Calculated properties

Crystal	Symmetry	Theory	Remark	Result
Al$_{3}$Zn$_{3}$Ag$_{2}$	#155	r²SCAN+SOC	-	volume of the conventional unit cell (hexagonal axes, Z = 3) 378.5 Å³; volume per atom 15.77 Å³
Fe4Ni	R-3m	r²SCAN+rVV10	-	volume of the conventional unit cell (hexagonal axes) 174.9 Å³; number of atoms in the cell 15
C$_{12}$H$_{7}$Cl$_{4}$NO$_{2}$S	#2	r²SCAN+rVV10	-	volume of the conventional unit cell (Z = 2) 709.6 Å³; volume per atom 13.14 Å³
TiF	#166	LDA	-	volume of the conventional unit cell (hexagonal axes, 12 atoms) 147.8 Å³
Ti$_{2}$Mg$_{2}$SrO$_{7}$	#44	rigid-ion Morse (force field)	doubtful	volume of the conventional unit cell 268.8 Å³; number of atoms in the cell 24
Pd$_{2}$Rh$_{2}$Sr$_{5}$Ge$_{4}$H$_{5}$F	#119	PBEsol	-	volume of the conventional unit cell (Z = 2) 668.8 Å³; volume per atom 17.60 Å³
Ni$_{2}$LaGe$_{2}$	#139	r2SCAN	-	volume of the conventional unit cell 173.3 Å³; number of formula units Z 2; volume per atom 17.33 Å³
orthorhombic PdS2	Pbca	r²SCAN+rVV10	-	volume of the conventional unit cell (Z = 4) 228.8 Å³